Simulation summary

## AuTe₂I in Pmma, no. 51, hole carriers
r²SCAN with spin–orbit coupling results
remark: The undoped crystal's own electrons and holes change the coefficient by 10 μV/K or more up to 10²⁰ per cm³ at 300 K, up to 10²⁰ at 600 K and up to 10²⁰ at 900 K, and the second set's often at heavier doping and lower temperature too. Those values hang on the overlap, and on giving electrons and holes the same relaxation time. r2SCAN can close a real gap. HSE06 gives these bands no gap
highest power factor over relaxation time (300 K): 2.2 ×10¹⁰ W/(m K² s)
highest power factor over relaxation time (600 K): 9.0 ×10¹⁰ W/(m K² s)
highest power factor over relaxation time (900 K): 17 ×10¹⁰ W/(m K² s)

## BaCaSi in P4/nmm, electrons
HSE06 with spin–orbit coupling results
highest power factor over relaxation time (300 K): 2.7 ×10¹⁰ W/(m K² s)
highest power factor over relaxation time (600 K): 7.1 ×10¹⁰ W/(m K² s)
highest power factor over relaxation time (900 K): 12 ×10¹⁰ W/(m K² s)

## benitoite-type TiBaSi₃O₉, mobile electrons
HSE06 with spin–orbit coupling results
remark: The electrons are so heavy that they may hop rather than move in bands, which the calculation assumes
highest power factor over relaxation time (300 K): 25 ×10¹⁰ W/(m K² s)
highest power factor over relaxation time (600 K): 25 ×10¹⁰ W/(m K² s)
highest power factor over relaxation time (900 K): 21 ×10¹⁰ W/(m K² s)

## RhTeCl in C2/m, electrons
r²SCAN with spin–orbit coupling results
remark: The undoped crystal's own electrons and holes change the coefficient by 10 μV/K or more up to 10¹⁹ per cm³ at 900 K, and the second set's often at heavier doping and lower temperature too. Those values hang on the gap, and on giving electrons and holes the same relaxation time. r2SCAN usually makes a gap too narrow. HSE06 gives these bands a gap of 1.63 eV
highest power factor over relaxation time (with a coefficient of at least 100 microvolt per K, 300 K): 27 ×10¹⁰ W/(m K² s)

## BiSbTe₃ in P2/m, no. 10, hole carriers
HSE06 with spin–orbit coupling results
highest power factor over relaxation time (300 K): 19 ×10¹⁰ W/(m K² s)
highest power factor over relaxation time (600 K): 35 ×10¹⁰ W/(m K² s)

## PdSi₃P₂ in P1, no. 1, mobile electrons
HSE06 with spin–orbit coupling results
highest power factor over relaxation time (300 K): 9.2 ×10¹⁰ W/(m K² s)
highest power factor over relaxation time (600 K): 28 ×10¹⁰ W/(m K² s)

## scandium orthoniobate in C2/m, no. 12, hole carriers
r²SCAN with spin–orbit coupling results
remark: The holes are so heavy that they may hop rather than move in bands, which the calculation assumes
highest power factor over relaxation time (300 K): 16 ×10¹⁰ W/(m K² s)
highest power factor over relaxation time (600 K): 22 ×10¹⁰ W/(m K² s)
highest power factor over relaxation time (900 K): 26 ×10¹⁰ W/(m K² s)

## alpha-strontium metatantalate, mobile electrons
r²SCAN with spin–orbit coupling results
highest power factor over relaxation time (with a coefficient of at least 100 microvolt per K, 300 K): 7.3 ×10¹⁰ W/(m K² s)

## ZnPtO3 in R-3, holes
HSE06 with spin–orbit coupling results
highest power factor over relaxation time (300 K): 28 ×10¹⁰ W/(m K² s)
highest power factor over relaxation time (600 K): 41 ×10¹⁰ W/(m K² s)
highest power factor over relaxation time (900 K): 41 ×10¹⁰ W/(m K² s)

## Rb2Cr2O7 in C2/c, holes
HSE06 with spin–orbit coupling results
remark: The holes are so heavy that they may hop rather than move in bands, which the calculation assumes
highest power factor over relaxation time (300 K): 3.8 ×10¹⁰ W/(m K² s)
highest power factor over relaxation time (600 K): 3.9 ×10¹⁰ W/(m K² s)
highest power factor over relaxation time (900 K): 3.7 ×10¹⁰ W/(m K² s)

## Ca4SnSe5 in C2/m, electrons
HSE06 with spin–orbit coupling results
highest power factor over relaxation time (300 K): 10 ×10¹⁰ W/(m K² s)
highest power factor over relaxation time (600 K): 30 ×10¹⁰ W/(m K² s)
highest power factor over relaxation time (900 K): 54 ×10¹⁰ W/(m K² s)

## InTeSe3 in P21/m, holes
r²SCAN with spin–orbit coupling results
remark: The undoped crystal's own electrons and holes change the coefficient by 10 μV/K or more up to 10²¹ per cm³ at 300 K, up to 10²¹ at 600 K and up to 10²¹ at 900 K, and the second set's often at heavier doping and lower temperature too. Those values hang on the overlap, and on giving electrons and holes the same relaxation time. r2SCAN can close a real gap. HSE06 gives these bands no gap
highest power factor over relaxation time (300 K): 1.9 ×10¹⁰ W/(m K² s)
highest power factor over relaxation time (600 K): 5.8 ×10¹⁰ W/(m K² s)
highest power factor over relaxation time (900 K): 7.3 ×10¹⁰ W/(m K² s)